- hexagonal Pd₂Ge: r²SCAN ρ(300 K) 16.6 uOhm cm
- LaB₆ (Pm3̄m, No. 221), under 5 GPa pressure: PBEsol ρ(300 K) 6.0 uOhm cm; vs lab value: LaB6 (CaB6 type, Pm-3m) at ambient pressure: resistivity 15 μΩ cm
- CsIr₂As₂ (I4/mmm, No. 139): r²SCAN ρ(300 K) 28.5 uOhm cm
- Mg₂Ni₃B (R3̄m, No. 166): PBEsol ρ(300 K) 24.9 uOhm cm